First-principles data

At the r2SCAN+rVV10 level, Ba2InSe5Tb (#36) shows an elastic tensor component C11 of 89.9 GPa, an elastic tensor component C12 of 23.6 GPa, an elastic tensor component C13 of 32.5 GPa, an elastic tensor component C22 of 54.8 GPa, an elastic tensor component C23 of 28.1 GPa and an elastic tensor component C33 of 61.3 GPa.

According to DFT-r2SCAN, MoTa3 (#51) has an elastic tensor component C44 of 74.1 GPa, an elastic tensor component C55 of 80.6 GPa and an elastic tensor component C66 of 49.7 GPa.

At the DFT-HSE06 level, Sr on Ag's site in AgCuCdSiSe4 (I-4) shows a (0/+) level relative to the valence band maximum of 1.36 eV and a (0/+) level's depth below the conduction band minimum of 0.01 eV.

At the r2SCAN+rVV10 level, LiPa2RbTe5 (#140) shows a size of the spin moment per protactinium atom with spin-orbit interaction included of 0.85 μ_B and a total spin magnetic moment with spin-orbit coupling of 1.86 μB per formula unit.

According to DFT (LDA), MoRu2W3 (#65) (remark: doubtful: it includes the strain energy of another functional's geometry) has a formation energy of 0.2 eV/atom.

According to PBEsol+SOC, C14H20MnN2S10 (P-1) has a largest local spin magnetic moment μ_spin of 4.307 μ_B and a maximum magnitude of the site-projected orbital moment of 0.004 μ_B.

At the DFT-r2SCAN level, Al2Pd3Y3 (#193) shows a nearest-neighbour bond length d(Y–Pd) of 2.70 Å and a nearest-neighbour spacing d(Al–Al) of 2.80 Å.

According to DFT-r2SCAN, MoPt2Ge3 (Pmc21) has an interband imaginary permittivity ε″ at 3 eV of 19 and an interband imaginary permittivity ε″ at 5 eV of 14.